First-principles data

Within r2SCAN meta-GGA, hexagonal MgLaPTe (space group P6₃mc) is found to have a unit-cell volume (Z = 2) of 241.7 Å³. orthorhombic Au₂Ta (space group Cmcm) was studied in r2SCAN+rVV10, where its unit-cell volume equals 204.1 Å³ and its number of formula units Z equals 4. Within r2SCAN+rVV10, tetragonal zinc aluminum telluride (ZnAl₂Te₄) (space group I4̄) is found to have a unit-cell volume (Z = 2) of 428.3 Å³. Within r2SCAN meta-GGA, Ca2PtAuAl4 (space group Amm2) is found to have a unit-cell volume of 321.6 Å³ and a number of atoms in the cell of 16. tetragonal V₃S (space group I4̄2m) was studied in DFT (PBE), where its unit-cell volume equals 405.1 Å³ and its number of atoms in the cell equals 32. RbBa4Sb3O (space group I4/mcm) was studied in r2SCAN+rVV10, where its unit-cell volume (Z = 4) equals 1320 Å³. orthorhombic HfTiZr₂O₈ (space group Imm2) was studied in r2SCAN meta-GGA, where its unit-cell volume (24 atoms) equals 291.4 Å³. Within DFT (PBEsol), trigonal InCdLiS₂ (space group P3m1) is found to have a unit-cell volume of 114.1 Å³ and a number of atoms in the cell of 5. Within DFT (PBEsol), monoclinic AlIn₃P₂As₂ (space group C2) is found to have a unit-cell volume of 404.7 Å³ and a number of atoms in the cell of 16. orthorhombic Na₂GeCl₄ (space group Cmmm) was studied in DFT-LDA, where its unit-cell volume (14 atoms) equals 322.7 Å³ and its volume per atom equals 23.05 Å³. tetragonal TlLiI₂ (space group I4/mcm) was studied in DFT-LDA, where its unit-cell volume (Z = 4) equals 479.0 Å³. rhombohedral AgBa₂O₂Br (space group R3̄m) was studied in r2SCAN meta-GGA, where its unit-cell volume (hexagonal axes, 18 atoms) equals 487.1 Å³ and its volume per atom equals 27.06 Å³. monoclinic NH₄WCl₄ (space group C2) was studied in r2SCAN+rVV10, where its unit-cell volume equals 628.0 Å³ and its number of formula units Z equals 4. Within r2SCAN meta-GGA, hexagonal Pt₂MgGe (space group P6₃/mmc) is found to have a unit-cell volume of 133.1 Å³, a number of atoms in the cell of 8 and a volume per atom of 16.64 Å³. KI (space group Fm-3m) was studied in PET-OMAD-S (machine-learned potential), where its unit-cell volume (Z = 4) equals 343.9 Å³. tetragonal WSc₂ (space group P4/nmm) was studied in r2SCAN meta-GGA, where its unit-cell volume equals 524.4 Å³ and its number of atoms in the cell equals 24. MnCoC2O6 (space group R-3) was studied in DFT (PBE), where its unit-cell volume (hexagonal axes, Z = 3) equals 300.2 Å³ and its volume per atom equals 10.01 Å³. Within r2SCAN meta-GGA, half-Heusler RuVSb (space group F4̄3m) is found to have a unit-cell volume of 216.8 Å³, a number of formula units Z of 4 and a volume per atom of 18.07 Å³. Within r2SCAN meta-GGA, monoclinic Au₂Mg₃Y₂ (space group C2/m) is found to have a unit-cell volume (14 atoms) of 317.5 Å³. orthorhombic perovskite calcium titanium oxide was studied in DFT (PBE), where its unit-cell volume (20 atoms) equals 227.8 Å³. Within r2SCAN+rVV10, orthorhombic SnCsIBr₂ (space group Pmc2₁) is found to have a unit-cell volume of 402.3 Å³ and a number of atoms in the cell of 10. Within r2SCAN meta-GGA, tetragonal Ga₂MgGeP₄ (space group I4̄2m) is found to have a unit-cell volume of 338.2 Å³ and a number of atoms in the cell of 16. Within DFT (PBEsol), orthorhombic Pd₂Mo (space group Immm) is found to have a unit-cell volume of 87.14 Å³ and a number of atoms in the cell of 6. cubic SeS₃ (space group Im3̄m) was studied in DFT-LDA, where its unit-cell volume (Z = 2) equals 139.5 Å³ and its volume per atom equals 17.44 Å³. Cs2Hg2Te3 (space group C2/m) was studied in PET-OMat-S (machine-learned potential), where its unit-cell volume equals 624.1 Å³ and its number of atoms in the cell equals 14. Within HSE06 hybrid DFT, rhombohedral VFeF₆ (space group R3̄) is found to have a unit-cell volume (hexagonal axes) of 322.8 Å³, a number of atoms in the cell of 24 and a volume per atom of 13.45 Å³. TlAcTe2 (space group P4/mmm) was studied in r2SCAN+rVV10, where its unit-cell volume (Z = 1) equals 138.0 Å³. Within PBE+U, trigonal CrPtCuF₆ (space group P3̄1c) is found to have a unit-cell volume of 242.3 Å³, a number of formula units Z of 2 and a volume per atom of 13.46 Å³. Within DFT (PBEsol), monoclinic CaSr₂BaSe₂S₂ (space group P2/m) is found to have a unit-cell volume (8 atoms) of 228.7 Å³. monoclinic V₂MnSr₂O₉ (space group P2₁) was studied in PBE+U, where its unit-cell volume (Z = 2) equals 401.2 Å³. trigonal Be₆SeS₅ (space group P31m) was studied in rev-vdW-DF2, where its unit-cell volume equals 193.8 Å³ and its number of atoms in the cell equals 12. Within DFT (PBEsol), rhombohedral NiPtTi₂Ge₂ (space group R3m) is found to have a unit-cell volume (hexagonal axes) of 287.5 Å³ and a number of atoms in the cell of 18.